Calculated properties

## Pt₈SiZn₂ in C2/m, #12
r²SCAN results
unit cell volume: 334.6 Å³
number of formula units Z: 2
volume per atom: 15.21 Å³

## SeO2 in P1
BEEF-vdW results
unit cell volume: 110.1 Å³
number of atoms in the cell: 6

## Li4TaNb3O12 in R3
HSE06 results
unit cell volume (hexagonal axes): 631.2 Å³
number of atoms in the cell: 60

## AgB₂H₈K in P3m1, #156
PET-MAD-S 1.6 (machine-learned potential) results
unit cell volume (Z = 1): 159.5 Å³

## AgCaPdSi₂ in I4̄m2, #119
PET-OMAD-S (machine-learned potential) results
unit cell volume (Z = 2): 176.7 Å³
volume per atom: 17.67 Å³

## Na₄Ni₅O₂₂P₆ in P2₁/c, #14
r2SCAN+U results
unit cell volume (Z = 2): 847.3 Å³
volume per atom: 11.45 Å³

## Cu₃Pt in Fmmm, #69
EAM (force field) results
unit cell volume (16 atoms): 189.2 Å³

## RuS₄Ta₂ in Pnnm, #58
r²SCAN results
unit cell volume: 229.9 Å³
number of formula units Z: 2
volume per atom: 16.42 Å³

## Co₂NNiZn in P4/mmm, #123
r2SCAN-L results
unit cell volume: 52.53 Å³
number of formula units Z: 1

## KBaTiNbO6 in R3m
r²SCAN results
unit cell volume (hexagonal axes, 30 atoms): 390.0 Å³

## Li4CoMn3(PO4)4 in Pm
r2SCAN+U results
unit cell volume (28 atoms): 297.1 Å³

## AlCaIr₂Ta in I4̄m2, #119
HSE06 results
unit cell volume: 191.9 Å³
number of formula units Z: 2

## ringwoodite (magnesium orthosilicate)
vdW-DF-C09 results
unit cell volume (Z = 8): 534.4 Å³

## Ge4SiC3 in R3m
PBEsol results
unit cell volume (hexagonal axes): 354.4 Å³
number of formula units Z: 3

## Ca₂O₃Sc in Immm, #71
r²SCAN results
unit cell volume: 151.6 Å³
number of formula units Z: 2

## cubic CaSiO3 perovskite in Pm-3m
PBEsol results
unit cell volume: 45.68 Å³
number of formula units Z: 1
volume per atom: 9.136 Å³